Simulation summary

Q: What does r2SCAN with independent particles and HSEsol's gap, at 1064 nm give for InAsS3 in #36 (gap: own, wavelength: 1064, thickness: 500)?
A: The refractive index at 1064 nm, if that lies below the direct gap is 3.195 and the birefringence at 1064 nm, if that lies below the direct gap is 0.343.